| formula | space group | method | remark | mean electron effective mass [electron masses] |
|---|---|---|---|---|
| In3V2F9 | R-3c | r²SCAN+U | - | 45.00 |
| CsNa2TlCl6 | R3 | r²SCAN+rVV10 | - | 1.50 |
| Sr3TcH7 | P6_3/mmc | r2SCAN | - | 0.95 |
| tricalcium dinitride (Ca3N2) | P6_3/mmc | r2SCAN | - | 0.30 |
| C9H12Cl2NO4P | P-1 | r²SCAN+rVV10 | - | 5.40 |
| C12H15N5O5 | P-1 | r²SCAN+rVV10 | - | 8.00 |
| BaAu2SiSe4 | I222 | r2SCAN | - | 0.28 |
| FrKAuSb | P2_1/m | r²SCAN+rVV10 | - | 0.39 |
| Nd2HfS5 | Pnma | r2SCAN | - | 0.63 |
| Pb7TeO13 | R3m | r2SCAN | - | 0.53 |
| Pb2Ti3O8 | C2/m | r²SCAN+rVV10 | - | 1.70 |
| C7H8ClNO | P2_1/c | r²SCAN+rVV10 | - | 4.10 |
| LuScV2O8 | I-4m2 | WC | - | 1.06 |
| PSeBr | P21/c | r²SCAN+rVV10 | - | 1.10 |
| LuSc3N4 | P-43m | r²SCAN-L | doubtful | 0.84 |
| TlCrF3 | P4/mbm | r²SCAN+U | - | 0.56 |